When CaHgAl4Ge2 in R-3m, #166 is calculated with BEEF-vdW, the unit cell volume (hexagonal axes) is 524.2 Å³ and the number of formula units Z is 3.
We ran PBE on YLuV2O8 in I-4m2, #119 and found that its unit cell volume is 315.9 Å³ and its number of atoms in the cell is 24.
When vanadyl arsenate (VO(AsO4)) in P4/nmm, #129 is calculated with r²SCAN+rVV10, the unit cell volume (Z = 2) is 170.7 Å³ and the volume per atom is 12.19 Å³.
When BaAg3P in P3m1, #156 is calculated with r2SCAN, the unit cell volume is 349.9 Å³ and the number of atoms in the cell is 15.
When RuNiSi4 in P4/mmm, #123 is calculated with SevenNet-l3i5 (machine-learned potential) (remark: doubtful: it relaxed to a cell whose proportions differ from the given one's by over 8%), the unit cell volume is 85.22 Å³, the number of atoms in the cell is 6 and the volume per atom is 14.20 Å³.
When Rb3Na2SiP3 in P2_1/c, #14 is calculated with LAK, the unit cell volume (36 atoms) is 985.7 Å³ and the volume per atom is 27.38 Å³.
We ran r2SCAN on CuVMoTeO8 in P-1, #2 and found that its unit cell volume (24 atoms) is 351.1 Å³.
We ran SevenNet-0 (machine-learned potential) on Cr2Ge2STe3 in R3m, #160 (remark: doubtful: it relaxed to a cell whose proportions differ from the given one's by over 8%) and found that its unit cell volume (hexagonal axes, 24 atoms) is 557.1 Å³ and its volume per atom is 23.21 Å³.
When Mg2Ti4CN in P-3m1, #164 is calculated with SCAN, the unit cell volume is 119.6 Å³ and the number of formula units Z is 1.
When zirconium fluoride (ZrF4) in Im-3m, #229 is calculated with PBE, the unit cell volume (30 atoms) is 599.4 Å³ and the volume per atom is 19.98 Å³.
We ran PBEsol on tetragonal yttrium disilicide and found that its unit cell volume (Z = 4) is 224.7 Å³.
We ran AM05 on wurtzite cadmium telluride in P6_3mc, #186 and found that its unit cell volume is 138.7 Å³, its number of atoms in the cell is 4 and its volume per atom is 34.68 Å³.